{"compound": "YScInN3", "space_group": "P2/m", "method": "MACE-MPA-0 (machine-learned potential)", "cell volume (Z = 2) [Å³]": 157.9}
{"compound": "NiCrSb2", "space_group": "P63/mmc", "method": "HSE06", "remark": "not the ground state", "cell volume [Å³]": 164.0, "number of atoms in the cell": 8}
{"compound": "MgZn4Se3Te2", "space_group": "R3m", "method": "r²SCAN", "cell volume (hexagonal axes) [Å³]": 774.6, "number of formula units Z": 3, "volume per atom [Å³]": 25.82}
{"compound": "YTa(AsO4)2(SO4)", "space_group": "Cc", "method": "r²SCAN", "cell volume (Z = 4) [Å³]": 1117, "volume per atom [Å³]": 16.42}
{"compound": "Mn4Ni15Pd", "space_group": "P4/mmm", "method": "r²SCAN", "cell volume [Å³]": 226.0, "number of formula units Z": 1}
{"compound": "LiTa3B6", "space_group": "P-1", "method": "PBE", "cell volume (20 atoms) [Å³]": 197.4}
{"compound": "Ca4Mg6Zn3In", "space_group": "P1", "method": "HSE06", "cell volume (Z = 1) [Å³]": 359.1, "volume per atom [Å³]": 25.65}
{"compound": "CuBe2AlSe4", "space_group": "Cmc21", "method": "HSE06", "cell volume [Å³]": 620.2, "number of atoms in the cell": 32}